When Y2ScPt6Pd3 (space group C2/m) (+0.75% biaxial strain in the (010) plane) is calculated with r2SCAN, the maximum first-shell bond length around yttrium is 2.921 Å and the εzz (z normal to the (010) plane) is -0.597 %.